DFT-r2SCAN gives PtRh2Fe5 (No. 139) a Fe–Fe nearest-neighbor distance of 2.57 angstrom, a nearest-neighbour bond length d(Fe–Pt) of 2.57 angstrom and a nearest-neighbour bond length d(Fe–Rh) of 2.58 angstrom. r2SCAN+U shifted to the HSE06 gap predicts that CrAsO4 (Imma) has a refractive index along the a axis at 589 nm of 1.82, an index of refraction along b at a wavelength of 589 nm of 1.91 and a refractive index at 589 nm for light polarized along c of 1.89. optB86b-vdW predicts that the Ni_Al defect (site 1 of 6) in Al12Nb3Ta (No. 10) (1 of 24 replaced) has a mean density of states in a window of roughly ±0.4 eV centred on EF of 0.373 states/eV per atom, an electron spin polarization in an energy window around EF of -7.00 %, a net spin magnetization integrated over the cell of 0.715 Bohr magnetons and a largest atomic spin magnetic moment of 0.341 Bohr magnetons. DFT-r2SCAN gives CeBa2O4 (No. 139) an E_hull of 26 meV/atom, a cohesive energy of the solid of 5.99 eV atom⁻¹ and a crystal density of 5.97 g/cm3.